First-principles data

LDA gives orthorhombic BaTiO3 a volume of the unit cell (Z = 2) of 123.5 Å³.
EAM (force field) predicts that Ag3Al4 [R-3m, No. 166] (remark: doubtful: it relaxed to a cell whose proportions differ from the given one's by over 8%) has a unit cell volume (hexagonal axes, 21 atoms) of 350.4 Å³.
r²SCAN+rVV10 predicts that L10 NiPd has a conventional cell volume (2 atoms) of 25.60 Å³.
GGA-PBE predicts that HfTi4Al2N7 [R3m, No. 160] has a volume of the conventional unit cell (hexagonal axes, 42 atoms) of 404.4 Å³ and a volume per atom of 9.629 Å³.